{"formula": "Mo2S3Se", "sg": "P-6m2, #187", "xc": "PBE+D3(BJ)", "cell volume V [Å³]": 214.5, "number of formula units Z": 2}
{"formula": "Nb3Ni5Sb5", "sg": "I-4m2, #119", "xc": "GGA-PBE", "unit cell volume (Z = 2) [Å³]": 526.2, "volume per atom [Å³]": 20.24}
{"formula": "lanthanum orthotantalate", "sg": "C2/m, #12", "xc": "GGA-PBE", "volume of the conventional unit cell [Å³]": 405.6, "number of atoms in the cell": 24}
{"formula": "BaCdPb", "sg": "P63/mmc", "xc": "r²SCAN", "unit cell volume [Å³]": 214.6, "number of formula units Z": 2}
{"formula": "GaAl2BAs4", "sg": "Pm, #6", "xc": "LDA", "unit-cell volume [Å³]": 159.0, "number of formula units Z": 1}
{"formula": "hexagonal niobium disilicide", "xc": "PET-OMat-S (machine-learned potential)", "unit cell volume [Å³]": 133.2, "number of atoms in the cell": 9}
{"formula": "TaNbMoS5Se", "sg": "P1, #1", "xc": "rVV10", "cell volume V (9 atoms) [Å³]": 178.9}
{"formula": "BiRuO3", "sg": "Pm-3m, #221", "xc": "GGA-PBEsol", "conventional cell volume [Å³]": 60.60, "number of formula units Z": 1}
{"formula": "α-BaZrP2O8", "xc": "r²SCAN", "conventional cell volume (Z = 2) [Å³]": 359.9, "volume per atom [Å³]": 15.00}
{"formula": "magnesium carbodiimide", "sg": "R-3m, #166", "xc": "PET-OMAD-S (machine-learned potential)", "unit cell volume (hexagonal axes, 12 atoms) [Å³]": 130.1}
{"formula": "Sc6Cu4AlIn", "sg": "I4/mmm, #139", "xc": "r²SCAN", "conventional cell volume [Å³]": 438.8, "number of formula units Z": 2}
{"formula": "HfTi3Al2", "sg": "P-3m1, #164", "xc": "GGA-PBEsol", "volume of the conventional unit cell [Å³]": 101.3, "number of formula units Z": 1}
{"formula": "ZrNb3Fe", "sg": "R3m, #160", "xc": "GGA-PBEsol", "unit cell volume (hexagonal axes, Z = 3) [Å³]": 247.1}
{"formula": "V2TcOs", "sg": "Fm-3m, #225", "xc": "r²SCAN", "cell volume V (Z = 4) [Å³]": 217.3}
{"formula": "copper(II) oxide", "sg": "P4/nmm, #129", "xc": "rev-vdW-DF2", "volume of the unit cell [Å³]": 47.22, "number of formula units Z": 2}
{"formula": "In6GaAlN8", "sg": "Pm", "xc": "GFN1-xTB (tight binding)", "unit cell volume [Å³]": 257.8, "number of atoms in the cell": 16}
{"formula": "GaAl3N2Sb2", "sg": "P3m1, #156", "xc": "r²SCAN", "volume of the unit cell (8 atoms) [Å³]": 146.6, "volume per atom [Å³]": 18.32}
{"formula": "Fe3Al2Si4", "sg": "Cmcm, #63", "xc": "LDA", "unit-cell volume [Å³]": 427.7, "number of atoms in the cell": 36}
{"formula": "Fe2CoNi3", "sg": "P-3m1, #164", "xc": "GGA-PBEsol", "cell volume V [Å³]": 63.80, "number of formula units Z": 1}
{"formula": "In4AlP4As", "sg": "Imm2, #44", "xc": "r2SCANh", "unit cell volume [Å³]": 499.0, "number of formula units Z": 2}
{"formula": "Cd2Zn3Se2Te3", "sg": "Cm, #8", "xc": "r²SCAN", "volume of the conventional unit cell [Å³]": 572.0, "number of atoms in the cell": 20, "volume per atom [Å³]": 28.60}
{"formula": "Ta3N3SeS2", "sg": "P-31m", "xc": "B3LYP", "cell volume (18 atoms) [Å³]": 462.2, "volume per atom [Å³]": 25.68}
{"formula": "Cu3Au-type PtNi3", "xc": "r2SCAN+rVV10", "cell volume V [Å³]": 47.03, "number of atoms in the cell": 4, "volume per atom [Å³]": 11.76}
{"formula": "SnSiO4", "sg": "C2, #5", "xc": "GGA-PBE", "unit cell volume [Å³]": 451.4, "number of formula units Z": 4}